Computed values

Within PET-MAD-S 1.6 (machine-learned potential), Ag₅CuSn₂ intermetallic in Pmm2 is found to have a volume of the conventional unit cell of 144.7 Å³ and a number of formula units Z of 1.
Within SevenNet-0 (machine-learned potential), the cobalt copper germanide CoCuGe₂ in Pmn2₁ is found to have a unit cell volume (Z = 2) of 111.5 Å³.
Within PBEsol, Y₃Zr₃Sb₂As₄ in P1̄ is found to have a conventional cell volume of 275.6 Å³ and a number of atoms in the cell of 12.
Within r2SCAN, La₈Ru₂Zn intermetallic in C2/m is found to have a conventional cell volume of 738.1 Å³, a number of formula units Z of 2 and a volume per atom of 33.55 Å³.
the tantalum telluride Ta₈Te₃ in R3̄m was studied in r2SCAN+rVV10, where its cell volume V (hexagonal axes) equals 648.8 Å³ and its number of formula units Z equals 3.
Within r2SCAN, KCrSnS4 in Pm is found to have a conventional cell volume of 172.5 Å³, a number of atoms in the cell of 7 and a volume per atom of 24.64 Å³.
BaPtAs2 in Cmcm was studied in r2SCAN, where its unit cell volume equals 376.1 Å³ and its number of formula units Z equals 4.
Within MACE-MPA-0+D3(BJ) (machine-learned potential), ZrSn2S6 in C2/m is found to have a unit cell volume of 403.3 Å³, a number of atoms in the cell of 18 and a volume per atom of 22.41 Å³.